Simulation summary

Compound; Symmetry; Case; Method; Remark; Static dielectric constant
MgBaAsF; P4/nmm; -; r²SCAN; -; 14
UNa4O5; I4/m; uniaxially strained by +0.75% along [001]; PBEsol; -; 12
W2CoLi2O8; P-1; -; r2SCAN+U and HSE06; -; 14
Ga4CdP4Se; R3m; -; PBEsol; doubtful; 13
AgFr2AsCl6; Fm-3m; under biaxial strain of +2.4% in the (001) plane; PBEsol; -; 22
ThLiNS; R-3m; keeping the LiThNSe lattice; r²SCAN; -; 19
TaAlMg2O6; R3; -; PBEsol; -; 16
AcCuOTe; P4/nmm; +2% biaxial strain in the (001) plane; PBEsol; doubtful; 19